vanadium tetrasulfide (VS<sub>4</sub>) [Cccm] by r²SCAN → unit-cell volume 457.6 Å³, number of atoms in the cell 20, volume per atom 22.88 Å³
Zn<sub>4</sub>S<sub>2</sub>SeTe [Aem2] by PET-OMAD-S (machine-learned potential) → unit-cell volume (32 atoms) 702.8 Å³, volume per atom 21.96 Å³
TiAgAl2 [P3m1] by r²SCAN → unit-cell volume 65.71 Å³, number of formula units Z 1
W<sub>2</sub>GeSi<sub>3</sub> [P4mm] by r2SCAN+SOC → unit-cell volume 82.88 Å³, number of atoms in the cell 6
manganese zirconium sulfide (Mn<sub>2</sub>Zr<sub>3</sub>S<sub>8</sub>) [C2/m] by GGA-PBEsol → unit-cell volume (26 atoms) 522.4 Å³
La2Lu2In2O [I4/mmm] by MACE-MPA-0 (machine-learned potential) → unit-cell volume (14 atoms) 367.2 Å³
lanthanum iron tin oxide (LaFeSnO<sub>5</sub>) [Pna2<sub>1</sub>] by r2SCAN+U+rVV10 → unit-cell volume 836.5 Å³, number of formula units Z 8
tantalum gallium nitride (Ta<sub>2</sub>GaN) [P6<sub>3</sub>/mmc] by r²SCAN → unit-cell volume 108.8 Å³, number of formula units Z 2